{"compound": "IrRh", "space_group": "P-6m2", "method": "GGA-PBEsol", "unit cell volume [Å³]": 27.64, "number of atoms in the cell": 2}
{"compound": "Co5Cu3", "space_group": "Pmm2", "method": "GGA-PBEsol", "volume of the conventional unit cell (Z = 1) [Å³]": 86.02, "volume per atom [Å³]": 10.75}
{"compound": "Au2(SO4)3", "space_group": "Cc", "method": "r2SCAN+rVV10", "volume of the conventional unit cell [Å³]": 1242, "number of formula units Z": 4}
{"compound": "Ni2CuAl5", "space_group": "P2", "method": "PET-OMat-S (machine-learned potential)", "unit cell volume (8 atoms) [Å³]": 107.8}
{"compound": "ZrWTaC3", "space_group": "P3m1", "method": "GGA-PBEsol", "volume of the unit cell (Z = 1) [Å³]": 67.23}
{"compound": "Ca4IrO6", "space_group": "R-3c", "method": "r²SCAN", "volume of the conventional unit cell (hexagonal axes, Z = 6) [Å³]": 839.5}
{"compound": "AuGaTe2", "space_group": "I-42d", "method": "HSE", "cell volume (Z = 4) [Å³]": 479.0}
{"compound": "CdInGaSe2Te2", "space_group": "C2", "method": "MACE-MPA-0 (machine-learned potential)", "cell volume V [Å³]": 455.0, "number of atoms in the cell": 14, "volume per atom [Å³]": 32.50}
{"compound": "wurtzite ZnTe", "space_group": "P63mc", "method": "SevenNet-l3i5 (machine-learned potential)", "unit cell volume [Å³]": 118.7, "number of formula units Z": 2}
{"compound": "InGa7PAs7", "space_group": "Cm", "method": "r²SCAN", "cell volume [Å³]": 740.1, "number of atoms in the cell": 32, "volume per atom [Å³]": 23.13}
{"compound": "AlNbO2", "space_group": "R-3m", "method": "SevenNet-l3i5 (machine-learned potential)", "unit-cell volume (hexagonal axes, 12 atoms) [Å³]": 121.6}
{"compound": "CePt2Sn2", "space_group": "P4/nmm", "method": "GGA-PBE", "unit cell volume [Å³]": 228.8, "number of formula units Z": 2}